With LAK, we obtain for alpha-Cr2O3 a spin moment of Cr of 2.41 μB. Experiment gives Cr2O3 (R-3c) an ordered moment of 2.76 μB (corundum, for Cr, extrapolated to 0 K).